A two-dimensional structure of ZrTe2 (P-3m1, #164) (1 monolayer) was studied in PBE+D3(BJ), where its cleaving energy equals 0.56 J/m².
Ta2Ti (Cmcm, #63) was studied in PET-OMAD-S (machine-learned potential), where its atomic volume equals 17.2 Å3/atom.
Within hybrid DFT (HSE06), KLiO (Cmce) is found to have a calculated Eg^dir of 4.01 eV, a mass density of 2.33 g/cm^3 and an E_hull (compound itself excluded from the hull) of 7 meV/atom.
Within DFT (PBE), MnCdLa2O6 (P21/c, #14) is found to have a net spin moment of 0.00 μB/atom.
Al2Ga2Ca (I4/mmm, #139) was studied in DFT (PBEsol), where its resistivity ρ at 300 K equals 22.1 μΩ cm.
Within DFT (PBE), ZnBeS2 (P3m1, #156) is found to have a calculated Eg (direct) of 3.090 eV.
Within DFT (r2SCAN), Ti5VGe2B (Amm2) is found to have a mass density of 5.66 g/cm^3, an E_hull (compound itself excluded from the hull) of 8 meV/atom, a cohesive energy of 5.33 eV atom⁻¹ and a density of states at the Fermi energy of 0.39 per eV per atom.
Sr2Zn2O7B2 (P-3, #147) was studied in r2SCAN+rVV10, where its mass density equals 4.26 g/cm^3, its E_hull (compound itself excluded from the hull) equals 309 meV/atom and its cohesive energy equals 5.40 eV atom⁻¹.
Within r2SCAN+U+rVV10, MnV3O(OH)10·H2O (Pc, #7) is found to have a calculated Eg^dir of 1.25 eV.
tetragonal ZrO2 was studied in DFT (PBEsol) (remark: doubtful), where its directional harmonic mean hole mass ⟨1/mh*⟩⁻¹ equals 1.564 m0.
Ta2HfCAs (Cmcm, #63) was studied in DFT (r2SCAN), where its ΔHf equals -0.71 eV atom⁻¹.
NiAl (C2/m, #12) was studied in DFT (r2SCAN), where its density of electronic states g(E) within roughly 0.4 eV on either side of the Fermi level equals 0.419 states/eV per atom.
YB3O6 (P-6c2, #188) was studied in DFT (r2SCAN), where its ΔHf equals -2.87 eV atom⁻¹.
ZnGeF6 (R-3, #148) was studied in r2SCAN, with polar phonons by Feynman's polaron, where its electron large-polaron effective mass equals 1.128 m0.
A neutral Ti-on-Al antisite (next to 7 Al and 5 Ti) in TiAl3 (C2/m) (24-atom cell, Ti-rich) was studied in DFT (PBEsol), where its formation energy equals -0.25 eV.
Experiment gives SiC (4H, P63mc) a Young's modulus of 480 GPa (single crystal, 298 K, p-type layer, doubly-clamped beams, resonant beam frequency). Experiment gives SiC (phase not stated) a shear modulus of 168 GPa (298 K). Within DFT (PBEsol), 2H-SiC is found to have a G_Hill of 184.7 GPa, a Young's modulus E in the Hill approximation of 434.2 GPa, a c11 of 504.3 GPa, a c12 of 111.0 GPa and a c13 of 57.42 GPa.
BeNaN (Cmce, #64) was studied in DFT (r2SCAN), where its ΔHf equals -0.75 eV atom⁻¹.
Within HSEsol, Pb2RbClF4 (P4/mmm, #123) is found to have a net spin moment of 0.00 μB/atom.
a (100)-oriented In2Te5 surface (I4/m, #87) (film thickness 12.0 Å) was studied in PBE+D3(BJ) (remark: doubtful: it includes the strain energy of another functional's geometry), where its E_surf equals 0.44 J/m².
Within DFT (r2SCAN), Sr3O(O2)2 (Imm2) is found to have a mass density of 4.70 g/cm^3.
Within r2SCAN+U, VLi2O3 (Imm2, #44) is found to have a max. atomic moment of 0.68 Bohr magnetons, a magnetisation μ0M of 0.00 T and a magnetic energy difference ΔE = E_other − EFM (lowest-energy other order) of -9 meV per magnetic atom.
Within DFT (PBEsol), B3 BeSe is found to have a directional harmonic mean hole mass ⟨1/mh*⟩⁻¹ of 0.351 m0, a G_Hill of 53.66 GPa, a Young's modulus E in the Hill approximation of 131.5 GPa, a c11 of 131.1 GPa and a c12 of 53.92 GPa.
Within DFT (PBE), TaTl3S4 (R3c, #161) is found to have a net spin moment of 0.00 μB/atom.
Within DFT (r2SCAN), CdAuYb (P-62m, #189) is found to have a net spin moment of 0.00 μB/atom.
Within DFT (r2SCAN), GaNiSi (F-43m, #216) is found to have a ρ(300 K) for 8 nm × 8 nm wire from r2SCAN of 15.4 μΩ cm.
Within r2SCAN+U+rVV10, K2NiBrCl4 (P4/mmm) is found to have a max. atomic moment of 1.02 Bohr magnetons, a magnetisation μ0M of 0.00 T and a magnetic energy difference ΔE = E_other − EFM (lowest-energy other order) of -58 meV per magnetic atom.
KLiAl2Sb2 (P-6m2) was studied in hybrid DFT (HSE06), where its calculated Eg^dir equals 1.82 eV.
Within r2SCAN+rVV10, BC3 (P6/mmm) is found to have a ΔHf of 0.20 eV atom⁻¹.
Within r2SCAN+rVV10, MoBeZn2N4 (Pc, #7) is found to have a ΔHf of -0.58 eV atom⁻¹.
ordered Sn0.125Si0.875 (P-4m2, #115) was studied in DFT (PBEsol), where its softest optical mode frequency at q = 0 (negative if unstable) equals 74.82 1/cm, its isotropic average of the lattice thermal conductivity tensor at 300 K equals 33.80 W m-1 K-1, its lattice contribution to the thermal conductivity normal to the c axis at 300 K equals 42.25 W m-1 K-1, its c-axis κ_lat at 300 K equals 16.91 W m-1 K-1 and its lattice thermal conductivity (κxx + κyy + κzz)/3 at 300 K with one isotope per element equals 36.36 W m-1 K-1.
Within MACE-MPA-0 (machine-learned potential), D022 Al3V (I4/mmm, #139) (-1.6% [110] uniaxial strain) is found to have a softest optical mode frequency at q = 0 (negative if unstable) of 201.7 1/cm.
NbTaC (P3m1, #156) was studied in DFT (r2SCAN), where its softest optical mode frequency at q = 0 (negative if unstable) equals 143.9 1/cm.